At the DFT (r2SCAN) level, TaWCN in P3m1 shows a volume of the unit cell (12 atoms) of 128.6 Å³ and a volume per atom of 10.72 Å³.
According to vdW-DF-cx, ScGeSb in P4/nmm has a unit cell volume of 126.0 Å³ and a number of atoms in the cell of 6.
At the DFT (r2SCAN) level, Mg3RuO6 in R-3 shows a unit-cell volume (hexagonal axes, 60 atoms) of 640.8 Å³.
According to DFT (LDA), RuIr<sub>3</sub>O<sub>8</sub> in R-3 has a conventional cell volume (hexagonal axes, Z = 3) of 338.5 Å³.
At the DFT (r2SCAN) level, Pb2TeS in P4/mmm shows a unit-cell volume of 124.5 Å³ and a number of formula units Z of 1.
At the r2SCAN+U level, LaAc<sub>3</sub>Fe<sub>4</sub>O<sub>12</sub> in P4<sub>2</sub>/nmc shows a cell volume of 503.2 Å³ and a number of atoms in the cell of 40.
According to PET-OMat-S (machine-learned potential), ZrRuCoGa in F-43m has a volume of the conventional unit cell of 236.7 Å³ and a number of atoms in the cell of 16.
According to DFT (PBEsol), RuAgCu2 in P3m1 has a conventional cell volume of 53.37 Å³ and a number of atoms in the cell of 4.